{"compound": "Mn1 P1 Ta4", "space_group": "P4/mcc, no. 124", "method": "MS0", "remark": "doubtful: it includes the strain energy of another functional's geometry", "formation energy [eV/atom]": -0.26}